Calculated properties

Task: estimate the LDA result for InBN₂ (P3m1).
Answer: cell volume 40.17 Å³ and number of atoms in the cell 4

Task: estimate the vdW-DF-C09 result for Cu₃Se₂ (Cmm2).
Answer: cell volume (Z = 4) 348.6 Å³ and volume per atom 17.43 Å³